Calculated properties

We ran HSEsol on YBCO (Ba2YCu3O7) and found that its volume of the unit cell is 167.7 Å³, its number of formula units Z is 1 and its volume per atom is 12.90 Å³.
We ran r2SCAN+rVV10 on Y5Te4Se [I4/mmm, No. 139] and found that its volume of the unit cell is 559.4 Å³ and its number of atoms in the cell is 20.
When YLuSi2O7 [C2, No. 5] is calculated with r²SCAN, the volume of the unit cell (Z = 2) is 281.9 Å³.
We ran r²SCAN on Cd3SbBr3 [Pm, No. 6] and found that its volume of the unit cell is 255.1 Å³ and its number of atoms in the cell is 7.
We ran LDA on tetragonal PbTiO3 [P4mm, No. 99] and found that its volume of the unit cell (Z = 1) is 60.40 Å³.
When ScInN2 [R-3m] is calculated with GGA-PBE, the volume of the unit cell (hexagonal axes) is 148.7 Å³ and the number of atoms in the cell is 12.
When Ti2Fe3Co4Si3 [P-3m1, No. 164] is calculated with r²SCAN, the volume of the unit cell (12 atoms) is 135.6 Å³ and the volume per atom is 11.30 Å³.
We ran r2SCAN+rVV10 on Cs4K3NaCl8 [R-3m, No. 166] and found that its volume of the unit cell (hexagonal axes) is 1643 Å³, its number of atoms in the cell is 48 and its volume per atom is 34.22 Å³.
When TiTaNbCo9 [Amm2] is calculated with PET-OMat-S (machine-learned potential), the volume of the unit cell is 284.3 Å³, the number of formula units Z is 2 and the volume per atom is 11.85 Å³.
When Ti15NbS32 [R-3m, No. 166] is calculated with r2SCANh, the volume of the unit cell (hexagonal axes, 144 atoms) is 2831 Å³.
We ran LDA on MgCdO2 [P4/mmm, No. 123] and found that its volume of the unit cell is 44.92 Å³ and its number of formula units Z is 1.
When Zn2Mg2SeTe3 [R3m] is calculated with PET-MAD-S 1.6 (machine-learned potential), the volume of the unit cell (hexagonal axes, 24 atoms) is 701.9 Å³ and the volume per atom is 29.25 Å³.
We ran GGA-PBEsol on K3ZnH5 [I4/mcm, No. 140] and found that its volume of the unit cell is 593.4 Å³ and its number of atoms in the cell is 36.
When Ge3Sn [P-4m2, No. 115] is calculated with PET-OMAD-S (machine-learned potential), the volume of the unit cell (4 atoms) is 102.5 Å³.
We ran GGA-PBEsol on NbCrTe5 [P2_1/m, No. 11] and found that its volume of the unit cell is 365.5 Å³ and its number of formula units Z is 2.
We ran r²SCAN on Hf6NiTe2 [P-62m, No. 189] and found that its volume of the unit cell is 183.6 Å³ and its number of atoms in the cell is 9.